Calculated properties

- thallium calcium gallium oxide (TlCaGaO4) (space group Cmcm): DFT (r2SCAN) hole effective mass along a 1.1 mₑ, m_h* along c 9.4 mₑ, b-axis hole mass m_h,b 16 mₑ
- hexagonal MnBi (10-11)/tetragonal Ba2ZnN2 (101) interface: r2SCAN+rVV10 (remark: this method failed a lab check: work of separation) interfacial work of separation 1.89 J/m²
- magnesium palladium aluminum silicide (Mg3PdAl3Si2) (space group P-62m): DFT (r2SCAN) modulus of elasticity in shear 49.0 GPa, E 124 GPa, Poisson ratio (ν) 0.27, D_calc 3.41 g/cm^3, bulk modulus under hydrostatic loading 89.3 GPa, Ranganathan–Ostoja-Starzewski anisotropy index 0.01
- strontium lanthanum gallium oxide (SrLaGaO4) (space group I4mm), Mg(Ga): r2SCAN with HSE06 band edges (remark: further charges may be stable) unpaired electron count at charge 0 1, unpaired electron count at charge -1 0.00